Crystal  Symmetry  System  Functional  Remark  Result
trigonal TiWTa$_4$C$_6$  P3m1  Nb incorporated on the Ta sublattice (site 2 of 4), 1 in every 16 substituted  r²SCAN  doubtful: the cells may differ in a second way, such as a distortion that only some of them made, so their differences needn't come from the stated change  energy of substitution -0.1 eV
Tl5AtF8  I-4  -  r²SCAN  -  m$_e$* (∥ ab) 1.5 m0; conduction-band effective mass along c 1.6 m0